{"formula": "Mg16TcAs7N24", "sg": "Pm", "xc": "r2SCANh", "volume of the unit cell (Z = 1) [Å³]": 575.5}
{"formula": "C9H10N4S2", "sg": "P-1", "xc": "r2SCAN+rVV10", "volume of the unit cell [Å³]": 515.5, "number of atoms in the cell": 50}
{"formula": "Au3Zn2Al", "sg": "Cmmm", "xc": "r2SCAN+D3(BJ)-ATM+SOC", "volume of the unit cell [Å³]": 185.9, "number of atoms in the cell": 12}
{"formula": "elpasolite CLLC", "xc": "GGA-PBE", "volume of the unit cell [Å³]": 1276, "number of formula units Z": 4}
{"formula": "Ca2SiO4", "sg": "P-3m1", "xc": "r2SCAN meta-GGA", "volume of the unit cell (Z = 2) [Å³]": 194.9}
{"formula": "BiTi4S8", "sg": "C2", "xc": "r2SCAN meta-GGA", "volume of the unit cell (26 atoms) [Å³]": 559.5, "volume per atom [Å³]": 21.52}
{"formula": "Ta5V", "sg": "P2/m", "xc": "GGA-PBEsol", "volume of the unit cell [Å³]": 101.5, "number of atoms in the cell": 6}
{"formula": "Nb2Ti3V4", "sg": "P-3m1", "xc": "r2SCAN+SOC", "volume of the unit cell (9 atoms) [Å³]": 140.4}